DFT (r2SCAN) predicts that Na₂ZrTeO₆ (space group #14) has a cell volume V (20 atoms) of 238.0 Å³.
DFT-PBEsol predicts that Ag₂Ni₃ (space group #166) has a cell volume V (hexagonal axes, 15 atoms) of 195.1 Å³.
DFT-PBE predicts that MnP-type nickel monosilicide (space group #62) has a cell volume V (Z = 4) of 97.77 Å³.
DFT (r2SCAN) gives LaMnSiF (space group #123) a cell volume V of 290.1 Å³ and a number of formula units Z of 4.
DFT (r2SCAN) predicts that Y₄Sb₂S₃ (space group #187) has a cell volume V (Z = 1) of 248.6 Å³.
r²SCAN+rVV10 predicts that Cs₄HI₂Br (space group #10) has a cell volume V of 385.9 Å³, a number of formula units Z of 1 and a volume per atom of 48.24 Å³.
DFT (r2SCAN) gives ScHfSnN (space group #186) a cell volume V (Z = 2) of 133.6 Å³.
DFT (LDA) gives fluorine (space group #61) a cell volume V (16 atoms) of 191.6 Å³.
DFT-PBEsol predicts that AgCo₂Sn (space group #216) has a cell volume V of 231.5 Å³ and a number of atoms in the cell of 16.
PET-OMat-S (machine-learned potential) gives CoAl₃ (space group #194) a cell volume V of 113.2 Å³ and a number of formula units Z of 2.
vdW-DF3-opt2 predicts that Zr₄NiPtGe₂Si₂ (space group #8) has a cell volume V of 337.0 Å³, a number of atoms in the cell of 20 and a volume per atom of 16.85 Å³.
PET-OMAD-S (machine-learned potential) predicts that scandium(III) sulfide (space group #71) has a cell volume V of 207.0 Å³, a number of atoms in the cell of 10 and a volume per atom of 20.70 Å³.
DFT-PBE gives CaNaO₂ (space group #123) a cell volume V (Z = 1) of 56.33 Å³.
DFT (r2SCAN) gives RbKOsO₂F₄ (space group #8) (remark: doubtful: two programs disagree under PBEsol) a cell volume V of 280.6 Å³ and a number of formula units Z of 2.
DFT (r2SCAN) gives MgZn7O8 (space group Cm) a cell volume V of 377.9 Å³ and a number of formula units Z of 2.
DFT-PBEsol gives CrBiO₃ (space group #221) a cell volume V (Z = 1) of 56.03 Å³.